When La-terminated La2SiO5(010) covered by Sb(0001) is calculated with r2SCAN+rVV10 (remark: this method failed a lab check: a work of adhesion's change between two substrates), the work of separation is 0.390 J/m², the work of adhesion (at most twice the metal's surface energy) is 0.386 J/m² and the contact angle is 73.4 degrees. We ran hybrid DFT (HSE06) on Mg on Al's site in amorphous AlN (remark: this method missed its lab check in oxides; a learned potential made the glass; only 3 of 6 sites gave a value) and found that its standard deviation over sites of the vertical level above valence band (charge 0 to -1) is 0.56 eV. When La2Rh2Al (space group Cmce) is calculated with DFT (r2SCAN), the field gradient Vzz (La) is -11.1 ×10²¹ V/m², the field gradient's asymmetry (La) is 0.40, the quadrupole coupling size (La) is 55.1 MHz, the highest NQR line (La) is 11.6 MHz, the field gradient Vzz (Rh) is 11.3 ×10²¹ V/m² and the field gradient's asymmetry (Rh) is 0.83. When PbTa2V2O11 (space group R-3m) is calculated with DFT (r2SCAN), the bulk modulus is 107 GPa. We ran hybrid DFT (HSE06) on digallium tritelluride (space group I41md) and found that its onset of strong absorption (10 per μm) is 2.962 eV, its reflectance at 589 nm is 24.27 %, its refractive index at 589 nm is 2.941, its extinction coefficient at 589 nm is 0.055, its refractive index at 193 nm is 1.864 and its extinction coefficient at 193 nm is 2.124. We ran r2SCAN+rVV10 on C14H18Cl2HgN2 (space group P-4b2) and found that its shear modulus is 4.3 GPa, its Young's modulus is 11.8 GPa, its Poisson ratio is 0.36, its density is 2.13 g/cm³, its hydrostatic bulk modulus is 13.5 GPa and its universal anisotropy index is 1.2. When Cs4NaHg3F12 (space group Im-3m) is calculated with DFT (r2SCAN), the states at the Fermi level is 0.27 per eV per atom. We ran r2SCAN shifted to the HSE06 gap on CsTcF5 (space group Pmc21) and found that its onset of direct absorption at 1 per μm is 4.23 eV, its calculated onset above band gap is 0.00 eV, its onset of direct absorption at 10 per μm is 4.49 eV, its direct absorption at 589 nm is 0.00 per μm and its efficiency of an ideal solar cell 0.5 μm thick by direct absorption is 0.0 %. When CsNaVCl6 (space group C2) is calculated with r2SCAN+U+rVV10, the electron mass (at 2° from the normal to the bc plane) is 5.9 m_e, the electron mass (along b) is 8.3 m_e and the electron mass (at 2° from c) is 43 m_e. We ran r2SCAN+rVV10 on Cu2AuF8 (space group P-1) and found that its mean on site force constant (Cu) is 296 N/m, its mean on site force constant (Au) is 502 N/m and its mean on site force constant (F) is 129 N/m. When ordered Ba0.5Sr0.5AgP (space group P-3m1) is calculated with HSE06+SOC, the undoped conductivity over relaxation time (a, 600 K) is 0.015 ×10¹⁸ per Ω m s, the undoped conductivity over relaxation time (a, 900 K) is 0.27 ×10¹⁸ per Ω m s, the undoped conductivity over relaxation time (c, 600 K) is 0.0023 ×10¹⁸ per Ω m s and the undoped conductivity over relaxation time (c, 900 K) is 0.039 ×10¹⁸ per Ω m s. We ran r2SCAN+rVV10 with HSE06 band edges on a Zn-site vacancy in ordered RbZnAs0.5P0.5 (space group P-6m2) (Wyckoff position 1f (2/3, 1/3, 0.5), most favorable growth conditions for the defect) (remark: further charges may be stable) and found that its formation energy with Fermi level at valence band top (charge -1) is 1.94 eV and its formation energy with Fermi level at valence band top (charge -2) is 3.09 eV. When Zn2CrV3O8 (space group R-3) is calculated with r2SCAN+U, the rms displacement at 298 K (Zn, c) is 0.072 Å, the rms displacement at 298 K (Zn, perpendicular to c) is 0.072 Å, the rms displacement at 298 K (Cr, c) is 0.057 Å, the rms displacement at 298 K (Cr, perpendicular to c) is 0.060 Å, the rms displacement at 298 K (V, c) is 0.063 Å and the rms displacement at 298 K (V, perpendicular to c) is 0.062 Å. We ran r2SCAN with HSE06 band edges on a native Te interstitial in beryllium telluride (space group F-43m) and found that its zero phonon line (electron capture at charge +1) is 2.26 eV, its relaxation energy (electron capture at charge +1) is 0.14 eV, its mean phonon energy (electron capture at charge +1) is 49 meV, its lower bound on the Huang Rhys factor (electron capture at charge +1) is 2.8, its classical barrier to nonradiative capture (electron capture at charge +1) is 8.25 eV and its emission peak if radiative (electron capture at charge +1) is 2.13 eV. When YZrGe (space group P4/nmm) is calculated with optB88-vdW, the density of states within about 0.2 eV of the Fermi level is 0.858 states/eV per atom. We ran DFT (r2SCAN) on Ca3LaGe2 (space group Pmc21) and found that its lattice constant a is 4.812 Å, its lattice constant b is 9.185 Å, its lattice constant c is 7.732 Å, its density is 3.930 g/cm³, its mean distance to the nearest neighbour is 3.048 Å and its shortest distance between two atoms is 2.970 Å. When the 121Sb Mössbauer spectrum of half-Heusler ErNiSb (space group F-43m) is calculated with DFT (r2SCAN), the isomer shift against InSb (Sb) is 2.29 mm/s and the quadrupole coupling (Sb) is 0.00 mm/s. When Gd2Mn3Sb4S12 (space group P-1) is calculated with DFT (r2SCAN), the energy above hull is 14 meV/atom, the cohesive energy is 4.03 eV/atom, the density is 4.87 g/cm³ and the formation energy with spin-orbit coupling is -1.006 eV/atom. We ran DFT (r2SCAN) on CuMgF6 (space group R-3) and found that its elastic constant (C15) is -8.2 GPa. We ran r2SCAN+rVV10 on antimony sulfide (space group P21/m) and found that its density is 4.48 g/cm³. Measurements on Sb2S3 (black, Pnma) find a density of 4.6 g/cm³ (298 K). When Ti3VN4 (space group Cmmm) is calculated with DFT (r2SCAN), the field gradient Vzz (V) is 0.23 ×10²¹ V/m², the field gradient's asymmetry (V) is 0.79, the quadrupole coupling size (V) is 0.291 MHz and the highest NQR line (V) is 0.058 MHz. When olivine-type NaSmGeO4 is calculated with DFT (r2SCAN), the elastic constant (C44) is 38.8 GPa, the elastic constant (C55) is 45.1 GPa and the elastic constant (C66) is 42.7 GPa. We ran SevenNet-l3i5 (machine-learned potential) on Mn5Pt (space group P-62m) (on the lattice of Mn5Ni) and found that its bulk modulus is 443 GPa. When manganese orthotellurate (space group R-3) is calculated with r2SCAN+SOC, the magnetic anisotropy constant is 0.17 MJ/m³ and the magnetic anisotropy energy is 0.043 meV per magnetic atom. We ran r2SCAN+U on CaTbMo2O8 (space group I-4) (remark: 4f levels left out) and found that its energy above hull is 28 meV/atom, its density is 5.66 g/cm³ and its net moment without 4f moments is 0.00 μB per formula unit. When Sc3Ru2PdGa3 (space group P-62m) is calculated with DFT (r2SCAN), the field gradient Vzz (Ga) is 5.28 ×10²¹ V/m², the field gradient's asymmetry (Ga) is 0.46, the quadrupole coupling size (Ga) is 21.8 MHz and the highest NQR line (Ga) is 11.3 MHz. We ran r2SCAN+rVV10 with HSE06 band edges on Se on Cd's site in CdZnSe2 (space group I-42d) and found that its zero phonon line (electron capture at charge +1) is 1.42 eV, its relaxation energy (electron capture at charge +1) is 0.50 eV, its mean phonon energy (electron capture at charge +1) is 19 meV, its lower bound on the Huang Rhys factor (electron capture at charge +1) is 25.9, its classical barrier to nonradiative capture (electron capture at charge +1) is 0.42 eV and its emission peak if radiative (electron capture at charge +1) is 0.92 eV. We ran hybrid DFT (HSE06) on YSiO (space group R-3m) and found that its calculated least direct gap is 1.55 eV and its calculated band gap with spin-orbit coupling is 1.16 eV. We ran r2SCAN+SOC on holes in Ba2InTaO6 (space group Fm-3m) and found that its highest power factor over relaxation time (300 K) is 35 ×10¹⁰ W/(m K² s), its highest power factor over relaxation time (600 K) is 62 ×10¹⁰ W/(m K² s) and its highest power factor over relaxation time (900 K) is 75 ×10¹⁰ W/(m K² s). We ran DFT (r2SCAN) on the (001) surface of PrCoGa (space group Pnma) (ending in Pr over Ga) and found that its outer atoms move out from slab middle (Pr) is -0.25 Å. We ran DFT (r2SCAN) on NaZnAs (space group P-6m2) and found that its energy of formation is -0.5 eV per atom. When NiRhAs (space group P4/nmm) is calculated with DFT (r2SCAN), the elastic constant (C11) is 268 GPa, the elastic constant (C12) is 164 GPa, the elastic constant (C13) is 164 GPa, the elastic constant (C33) is 367 GPa, the elastic constant (C44) is 71.2 GPa and the elastic constant (C66) is 83.4 GPa.